Simulation summary

Cr1 Rh4 (space group I4/m) was studied in rMS-RPBEl, where its total spin moment per formula unit equals 1.85 μB.
Ba1 La1 Mg2 Mn1 (space group P4/mmm) was studied in BEEF-vdW (remark: another spin order may be lower), where its net magnetic moment equals 2.01 μB per formula unit.
Within r2SCAN, Am1 K1 O4 (space group C2/c) is found to have a net moment of 0.00 μB/formula unit.
ZnMnCrTe3 (space group P3m1) was studied in r2SCAN+rVV10, where its net moment per formula unit equals 4.4 μB.
Within PBEsol+SOC, Mn1 O8 Re2 (space group P$\bar{3}$m1) (remark: not the ground state) is found to have a total magnetic moment of 4.99 μB/formula unit.
InBN (space group Pca21) was studied in r2SCAN+rVV10, where its net magnetic moment equals 0.00 μB/formula unit.
1T-ZrSe2 (space group P-3m1) was studied in r2SCAN, where its magnetic moment equals 0.00 μB/formula unit.
C12H12Cl2CuN2O10 (space group P-1) was studied in r2SCAN+rVV10, where its total spin moment equals 1.00 μB/formula unit.
P4 Pt1 Sr3 (space group Immm) was studied in PBEsol, where its total magnetic moment equals 0.00 μB/formula unit.
ScTiFe4 (space group F-43m) was studied in PBEsol (remark: doubtful), where its magnetic moment per formula unit equals 5.31 μB.
Fe2 Gd1 La1 O6 (space group Pm) was studied in r2SCAN (remark: the magnetic order is undecided), where its magnetic moment equals 7.0 μB/formula unit.
Mn1 Rh7 (space group Fm$\bar{3}$m) was studied in BEEF-vdW, where its net magnetic moment equals 0.00 μB/formula unit.
Mo2Ni3Ge (space group P63/mmc) was studied in r2SCAN, where its total magnetic moment equals 0.00 μB/formula unit.
Within HISS, DyCsSe2 (space group R-3m) (remark: other calculations of this phase find no net moment) is found to have a total magnetic moment of 5.0 μB/formula unit.
Within r2SCAN, B1 Cs1 F6 Ni1 (space group Imma) is found to have a magnetic moment of 0.00 μB per formula unit.
Mg4 Se3 Te1 (space group Pmn2$_1$) was studied in r2SCAN, where its net moment equals 0.00 μB/formula unit.
Within BEEF-vdW, Co3 Ga2 Mn1 (space group P$\bar{3}$m1) (remark: other calculations of this phase find no net moment) is found to have a net moment per formula unit of 4.57 μB.
O2 P1 (space group R3m) was studied in r2SCAN, where its total magnetic moment equals 0.00 μB per formula unit.
Within r2SCAN+U, La7 Mo7 O30 (space group R$\bar{3}$) (remark: the magnetic order is undecided) is found to have a total spin moment per formula unit of 3.00 μB.
Fe1 Ni2 (space group P$\bar{6}$m2) was studied in r2SCAN (remark: another spin order may be lower), where its net moment m per formula unit equals 4.10 μB.
Within HSE06, Co3 Fe1 Ni3 (space group P6$_3$/m) is found to have a net magnetic moment of 10.36 μB/formula unit.
Fe3 Pd1 (space group Immm) was studied in PBEsol (remark: another spin order may be lower), where its magnetic moment equals 8.42 μB per formula unit.
Within vdW-DF3-opt2, Cl1 O1 Sc1 (space group R$\bar{3}$m) is found to have a net magnetic moment of 0.00 μB per formula unit.
Al2 Ta1 (space group Pnma) was studied in r2SCAN, where its magnetic moment equals 0.00 μB/formula unit.
Within r2SCAN+rVV10, As2 Te2 W1 (space group R3m) is found to have a net magnetic moment of 0.00 μB/formula unit.
beta-SnWO$_4$ was studied in r2SCANh, where its total magnetic moment equals 0.00 μB/formula unit.
Within r2SCAN+U, Be1 Cl4 Mn1 (space group Pc) is found to have a net moment m per formula unit of 0.00 μB.
Cr1 Ga2 Ti2 (space group P4/mbm) was studied in PBEsol+SOC (remark: another spin order may be lower), where its total spin moment equals 1.42 μB/formula unit.
Ga2 Mg3 Pd6 Sb1 (space group I4/mmm) was studied in PBEsol, where its magnetic moment equals 0.00 μB/formula unit.
Cu1 In2 O4 W1 (space group P$\bar{1}$) was studied in r2SCAN, where its total magnetic moment equals 0.00 μB/formula unit.
Au1 I7 Pb2 (space group P$\bar{1}$) was studied in r2SCAN+rVV10, where its total magnetic moment per formula unit equals 0.00 μB.
Within r2SCAN+rVV10, As1 F4 Ga1 Hg3 Te1 (space group P3m1) is found to have a total magnetic moment of 0.00 μB per formula unit.